Computed values

Crystal; Case; Functional; Remark; Result
S substituting for C at the Mo(110)/4H-SiC(0001) interface; 1.22·10¹⁴ at./cm²; hybrid DFT (HSE06); "the reference site may not be converged; a lone dopant may differ; an idealized interface; the same calculation in r2SCAN failed its lab check on Si and Ge"; ΔE_seg from 4H-SiC -4.09 eV
interstitial F at the NiSi(101)/Si(111) interface; 1.95·10¹⁴ at./cm²; DFT (r2SCAN); "another sort of site lies lower; a lone dopant may differ; an idealized interface; this method failed its lab check"; "energy of segregation from the silicon interior to the interface -1.86 eV; segregation energy from bulk NiSi -3.43 eV; relative solute energy in bulk NiSi (solute in bulk Si taken as zero) 1.57 eV; electron barrier change due to interface doping, Φ_Bn(doped) − Φ_Bn(clean) 0.27 eV"
N substituting for Si at the NiSi(101)/Si(111) interface; 1.95·10¹⁴ at./cm²; DFT (r2SCAN); "another sort of site lies lower; an idealized interface; this method failed its lab check"; "energy of segregation from the silicon interior to the interface -2.33 eV; segregation energy from bulk NiSi -3.96 eV; relative solute energy in bulk NiSi (solute in bulk Si taken as zero) 1.63 eV; electron barrier change due to interface doping, Φ_Bn(doped) − Φ_Bn(clean) 0.23 eV"
Zr_Co at the CoSi2(001)/Si(001) interface with 0.5 ML Co; 0.84·10¹⁴ at./cm²; DFT (r2SCAN); "another sort of site lies lower; the contact is strongly strained; an idealized interface; this method failed its lab check"; segregation energy from bulk CoSi2 -2.43 eV
Ge substituting for Si at the SiO2/4H-SiC(0001) interface; 1.74·10¹⁴ at./cm²; DFT (r2SCAN); "an idealized interface; this method failed its lab check"; "ΔE_seg from 4H-SiC -0.12 eV; upward shift of the SiO2 band edges relative to those of SiC caused by the dopant -0.02 eV"
interstitial O at the ZrSi2(010)/Si(001) interface; 1.69·10¹⁴ at./cm²; DFT (r2SCAN); "the contact is strongly strained; an idealized interface; this method failed its lab check"; "energy of segregation from the silicon interior to the interface -0.22 eV; segregation energy from bulk ZrSi2 -0.93 eV; relative solute energy in bulk ZrSi2 (solute in bulk Si taken as zero) 0.71 eV"
Be in place of Ga or In at the interface of In0.25Ga0.75N on GaN(0001); 2.85×10¹⁴ per cm²; hybrid DFT (HSE06); -; "segregation energy from bulk GaN -0.24 eV; segregation energy from bulk In0.25Ga0.75N 0.10 eV; E(dopant in In0.25Ga0.75N) − E(dopant in GaN) -0.35 eV"
interstitial O at the C49-TiSi2(131)/Si(111) interface; 1.3·10¹⁴ at./cm²; DFT (r2SCAN); "another sort of site lies lower; an idealized interface; this method failed its lab check"; "energy of segregation from the silicon interior to the interface -0.67 eV; energy change on moving the dopant from bulk C49-TiSi2 to the interface -2.63 eV; ΔE_partition (Si → C49-TiSi2) 1.97 eV; electron barrier change due to interface doping, Φ_Bn(doped) − Φ_Bn(clean) -0.04 eV"
N_Ge or N_Si at the Ge/Si0.25Ge0.75(001) heterointerface; 0.79·10¹⁴ at./cm²; DFT (r2SCAN); "another sort of site lies lower; the alloy is an ordered stand-in"; "segregation energy from bulk Si0.25Ge0.75 -0.02 eV; energy of segregation from the germanium interior to the interface -0.12 eV"
In substituting for Si at the NiSi(212)/Si(001) interface; 1.69·10¹⁴ at./cm²; hybrid DFT (HSE06); "the contact is strongly strained; an idealized interface; the same calculation in r2SCAN failed its lab check"; "energy of segregation from the silicon interior to the interface -1.46 eV; segregation energy from bulk NiSi -0.81 eV; relative solute energy in bulk NiSi (solute in bulk Si taken as zero) -0.64 eV"
As in place of Si at the interface of CoSi2(110) on Si(110); 1.59×10¹⁴ per cm²; DFT (r2SCAN); "the contact is strongly strained; an idealized interface; this method failed its lab check"; "energy of segregation from the silicon interior to the interface -0.56 eV; segregation energy from bulk CoSi2 -0.71 eV; relative solute energy in bulk CoSi2 (solute in bulk Si taken as zero) 0.15 eV"
Si substituting for Al, Ga or In at the In0.5Al0.5P/In0.5Ga0.5P(001) interface; 0.78·10¹⁴ at./cm²; DFT (r2SCAN); -; "segregation energy from bulk In0.5Ga0.5P 0.05 eV; segregation energy from bulk In0.5Al0.5P -0.13 eV"
Sb in place of Si at the interface of NiSi2(110) on Si(110); 0.8×10¹⁴ per cm²; DFT (r2SCAN); "a nearly equal site gives another shift; an idealized interface; this method failed its lab check"; "energy of segregation from the silicon interior to the interface -0.45 eV; segregation energy from bulk NiSi2 -1.21 eV; electron barrier change due to interface doping, Φ_Bn(doped) − Φ_Bn(clean) -0.07 eV"
Pt(001)/GaN(0001) interface with Sb on the N site; 1.42·10¹⁴ at./cm²; DFT (r2SCAN); "a nearly equal site gives another shift; the reference site may not be converged; a lone dopant may differ; an idealized interface; this method failed its lab check on Si and Ge"; segregation energy from bulk GaN -4.28 eV